When HfTi2Cu4Si4 (Imm2) (+1% biaxial strain in the (010) plane, other dimensions held) is calculated with CHGNet 0.3.0 (machine-learned potential), the energy relative to the unstrained structure is 2.916 meV atom⁻¹ and the mean biaxial stress (tension positive) is 3.203 GPa.
We ran PET-OMat-S (machine-learned potential) on orthorhombic rubidium lead telluride Rb2PbTe2 (Ibam) (-0.75% biaxial strain in the (001) plane) and found that its energy relative to the unstrained structure is 0.440 meV atom⁻¹ and its mean biaxial stress (tension positive) is -0.195 GPa.
We ran PBEsol on tetragonal BeZnGe2As4 (I-4) (+4.5% shear strain between [100] and [001]) and found that its energy relative to the unstrained structure is 7.720 meV atom⁻¹ and its τ is 2.627 GPa.
We ran MACE-MPA-0 (machine-learned potential) on tetragonal Sr4Li3AgTe4F4 (I-42m) (-1% uniaxial strain along [110]) and found that its energy relative to the unstrained structure is 0.498 meV atom⁻¹ and its uniaxial stress (+ tensile, − compressive) is -0.705 GPa.
We ran r2SCAN on 4H-ZnS (+1% uniaxial strain along [11-20]) and found that its energy relative to the unstrained structure is 0.588 meV atom⁻¹ and its uniaxial stress (+ tensile, − compressive) is 0.954 GPa.
When BiTeS (C2/m) (+3.6% uniaxial strain along [010]) is calculated with rev-vdW-DF2, the energy relative to the unstrained structure is 4.752 meV atom⁻¹ and the uniaxial stress (+ tensile, − compressive) is 1.427 GPa.
We ran PBEsol on PbSb2O6-type CaSb2O6 (P-31m) (-4.5% biaxial strain in the (0001) plane, other dimensions held) and found that its energy relative to the unstrained structure is 67.67 meV atom⁻¹ and its mean biaxial stress (tension positive) is -19.57 GPa.
When orthorhombic calcium oxide CaO2 (Immm) (-2.25% biaxial strain in the (100) plane) is calculated with SCAN, the energy relative to the unstrained structure is 8.609 meV atom⁻¹ and the mean biaxial stress (tension positive) is -4.531 GPa.
We ran PET-MAD-S 1.6 (machine-learned potential) on hexagonal SrIn5 intermetallic (P6/mmm) (+1.12% shear strain between [11-20] and [0001]) and found that its energy relative to the unstrained structure is 0.231 meV atom⁻¹ and its τ is 0.214 GPa.
When monoclinic beryllium cadmium selenide BeCdSe2 (Cm) (-0.75% biaxial strain in the (010) plane) is calculated with PET-OMat-S (machine-learned potential), the energy relative to the unstrained structure is 0.895 meV atom⁻¹ and the mean biaxial stress (tension positive) is -0.853 GPa.
We ran GFN1-xTB (tight binding) on monoclinic molybdenum cobalt nickel silicide MoCo2NiSi5 (Cm) (-0.5% uniaxial strain along [001]) and found that its energy relative to the unstrained structure is 0.064 meV atom⁻¹ and its uniaxial stress (+ tensile, − compressive) is -0.375 GPa.
When orthorhombic ordered PbSe0.5Te0.5 (Pmm2) (+2.4% uniaxial strain along [010], other dimensions held) is calculated with r2SCAN, the energy relative to the unstrained structure is 5.926 meV atom⁻¹ and the uniaxial stress (+ tensile, − compressive) is 2.286 GPa.
When KNbO3 (Amm2) (-0.8% biaxial strain in the (010) plane) is calculated with PET-OMat-S+D3(BJ) (machine-learned potential), the energy relative to the unstrained structure is 1.654 meV atom⁻¹ and the mean biaxial stress (tension positive) is -2.520 GPa.
When K3InBr4 (I4/mmm) (+3.6% biaxial strain in the (001) plane) is calculated with r2SCAN, the energy relative to the unstrained structure is 10.74 meV atom⁻¹ and the mean biaxial stress (tension positive) is 1.187 GPa.
We ran PET-OMat-S (machine-learned potential) on HfPd (P4/nmm) (-1.5% biaxial strain in the (110) plane) and found that its energy relative to the unstrained structure is 6.653 meV atom⁻¹ and its mean biaxial stress (tension positive) is -3.976 GPa.
When cubic lithium zinc titanium oxide Li2ZnTi3O8 (P213) (+0.8% biaxial strain in the (001) plane) is calculated with PBEsol, the energy relative to the unstrained structure is 0.706 meV atom⁻¹ and the mean biaxial stress (tension positive) is 1.371 GPa.
We ran PBEsol on Rb2KTlI4 (P2/m) (+2.4% uniaxial strain along [100], other dimensions held) and found that its energy relative to the unstrained structure is 1.585 meV atom⁻¹ and its uniaxial stress (+ tensile, − compressive) is 0.457 GPa.
When rhombohedral NiCu2Sn4 intermetallic (R-3m) (-4.5% biaxial strain in the (0001) plane, other dimensions held) is calculated with MACE-MPA-0 (machine-learned potential), the energy relative to the unstrained structure is 48.97 meV atom⁻¹ and the mean biaxial stress (tension positive) is -9.922 GPa.
When rhombohedral Hg4CdSeTe4 (R3m) (+2.4% shear strain between [11-20] and [0001]) is calculated with r2SCAN, the energy relative to the unstrained structure is 0.694 meV atom⁻¹ and the τ is 0.273 GPa.
We ran r2SCAN on beta-TeO3 (+3% uniaxial strain along [0001]) and found that its energy relative to the unstrained structure is 7.113 meV atom⁻¹ and its uniaxial stress (+ tensile, − compressive) is 6.765 GPa.
When hexagonal AgHF2 (P63/mmc) (+1.6% biaxial strain in the (0001) plane) is calculated with r2SCAN, the energy relative to the unstrained structure is 0.407 meV atom⁻¹ and the mean biaxial stress (tension positive) is 0.309 GPa.
We ran r2SCAN+D3(BJ) on monoclinic BiSbTe5 (Cm) (-1% uniaxial strain along [010]) and found that its energy relative to the unstrained structure is 0.567 meV atom⁻¹ and its uniaxial stress (+ tensile, − compressive) is -0.495 GPa.
We ran PBEsol on rhombohedral AlB4N5 (R3m) (-1% biaxial strain in the (0001) plane) and found that its energy relative to the unstrained structure is 3.703 meV atom⁻¹ and its mean biaxial stress (tension positive) is -8.533 GPa.
We ran BEEF-vdW on Hf2GeN4 (I-42d) (+1.2% uniaxial strain along [001]) and found that its energy relative to the unstrained structure is 1.148 meV atom⁻¹ and its uniaxial stress (+ tensile, − compressive) is 2.474 GPa.
We ran PET-MAD-S 1.6 (machine-learned potential) on RuIn3 (P42/mnm) (+1% uniaxial strain along [100]) and found that its energy relative to the unstrained structure is 0.808 meV atom⁻¹ and its uniaxial stress (+ tensile, − compressive) is 1.149 GPa.
We ran PET-OMat-S (machine-learned potential) on β-Si3N4 (+1% biaxial strain in the (0001) plane) and found that its energy relative to the unstrained structure is 3.472 meV atom⁻¹ and its mean biaxial stress (tension positive) is 5.176 GPa.
We ran PBEsol on In5GaAs3PSb2 (P1) (+1.2% biaxial strain in the (010) plane) and found that its energy relative to the unstrained structure is 1.723 meV atom⁻¹ and its mean biaxial stress (tension positive) is 0.815 GPa.
We ran MACE-MPA-0 (machine-learned potential) on tetragonal MnFe2Co3 intermetallic (P4/mmm) (+1.2% biaxial strain in the (110) plane) and found that its energy relative to the unstrained structure is 4.107 meV atom⁻¹ and its mean biaxial stress (tension positive) is 4.556 GPa.
We ran MACE-MPA-0 (machine-learned potential) on tetragonal Zr3W2 intermetallic (I4/mmm) (+1.6% uniaxial strain along [001]) and found that its energy relative to the unstrained structure is 1.577 meV atom⁻¹ and its uniaxial stress (+ tensile, − compressive) is 1.626 GPa.
When fluorite-type PtSn2 (+2% biaxial strain in the (111) plane) is calculated with PET-OMAD-S (machine-learned potential), the energy relative to the unstrained structure is 2.567 meV atom⁻¹ and the mean biaxial stress (tension positive) is 1.138 GPa.
When tetragonal cadmium hafnium fluoride CdHfF6 (P4/mmm) (-0.75% biaxial strain in the (001) plane) is calculated with LDA, the energy relative to the unstrained structure is 1.887 meV atom⁻¹ and the mean biaxial stress (tension positive) is -2.084 GPa.
We ran PBEsol on monoclinic barium bismuth oxide Ba2Bi2O7 (C2/m) (-1.2% biaxial strain in the (010) plane) and found that its energy relative to the unstrained structure is 1.277 meV atom⁻¹ and its mean biaxial stress (tension positive) is -0.708 GPa.